{"formula": "rhombohedral PuCd3O6", "sg": "R-3", "xc": "DFT (r2SCAN)", "valence band effective density of states N_v at 300 K [cm^-3]": 1e+21, "splitting between the top valence band and the next same-spin band [eV]": 0.00, "energy separation between the spin-up and spin-down valence-band maxima [eV]": 0.65}
{"formula": "orthorhombic Pd4NiSe", "sg": "Cmmm", "case": "double counting: fixed, bands: pbesol, kelvin: 600", "xc": "PBEsol+DMFT at 600 K with a fixed double counting", "magnetic-ion contribution to the states at the poorer edge of the DMFT gap (0 if there is no gap or a wide band sets it) [%]": 0.00}
{"formula": "hexagonal Pb2PtRhTi2", "sg": "P-6m2", "xc": "DFT (r2SCAN)", "volume per atom [Å3/atom]": 18.1}
{"formula": "tetragonal GaZn4Ba2Si3", "sg": "P-4m2", "xc": "DFT (r2SCAN)", "spectral reflectance R(λ) at 450 nm [%]": 55, "spectral reflectance R(λ) at 550 nm [%]": 48, "spectral reflectance R(λ) at 633 nm [%]": 46, "spectral reflectance R(λ) at 650 nm [%]": 46}